Simulation summary

BaCu3As2 (C2/m); r2SCAN; unit cell volume: 465.6 Å³; number of formula units Z: 4; volume per atom: 19.40 Å³
SnSi₇ (Cm, monoclinic); MACE-MPA-0 (machine-learned potential); unit cell volume: 354.6 Å³; number of formula units Z: 2
Ti3Sb (Pm-3m); PET-OMAD-S (machine-learned potential); unit cell volume (Z = 1): 68.76 Å³; volume per atom: 17.19 Å³
Pb₈C₇Ge (P3m1, trigonal); LDA; unit cell volume (Z = 1): 317.2 Å³
MgIr₂Ga₂ (P4/mbm, tetragonal); PET-MAD-S 1.6 (machine-learned potential); unit cell volume: 150.4 Å³; number of formula units Z: 2; volume per atom: 15.04 Å³
RbNaZrS₃ (C2/c, monoclinic); r²SCAN+rVV10; unit cell volume (Z = 4): 644.4 Å³
LaTa2Ir2 (I4/mmm); HSE06; unit cell volume (10 atoms): 211.1 Å³
CdSnF₆ (P4/mmm, tetragonal); r2SCAN; unit cell volume: 153.7 Å³; number of formula units Z: 1; volume per atom: 19.21 Å³
Lu2Si2Se7 (C2/m); r2SCAN; unit cell volume: 606.6 Å³; number of atoms in the cell: 22
Be₆SeS₅ (P31m, trigonal); PET-OMat-S+D3(BJ) (machine-learned potential); unit cell volume (12 atoms): 187.0 Å³
CaRu2Al2B (P4/mmm); r2SCAN; unit cell volume: 96.96 Å³; number of atoms in the cell: 6
CoAl₂ (I4/mmm, tetragonal); EAM (force field) (remark: doubtful: it relaxed to a cell whose proportions differ from the given one's by over 8%); unit cell volume (Z = 2): 91.22 Å³
Y₃PtGa₃Si₂ (P6̄2m, hexagonal); r2SCAN; unit cell volume (Z = 1): 173.5 Å³; volume per atom: 19.28 Å³
Pd₅Cu₂Ga (Pbam, orthorhombic); r2SCAN; unit cell volume (Z = 2): 223.2 Å³; volume per atom: 13.95 Å³
SrMgSi (P4₂/mmc, tetragonal); PBEsol; unit cell volume: 175.3 Å³; number of atoms in the cell: 6
double perovskite NaLa₂TaO₆; r2SCAN; unit cell volume (Z = 2): 277.6 Å³